Computed values

Formula, Symmetry, Method, Result
Sr3FeMoO7, I4mm, r2SCAN+U, volume of the unit cell (24 atoms) 323.8 Å³
orthorhombic Al5Zn intermetallic, "Pmma, #51", r2SCAN meta-GGA, volume of the unit cell 190.5 Å³; number of formula units Z 2; volume per atom 15.88 Å³
hexagonal molybdenum tin sulfide MoSnS4, "P-6m2, #187", rVV10, volume of the unit cell (Z = 1) 124.4 Å³; volume per atom 20.74 Å³
Li4Sr2AsPH2, Amm2, HSE06 hybrid DFT, volume of the unit cell (Z = 2) 332.4 Å³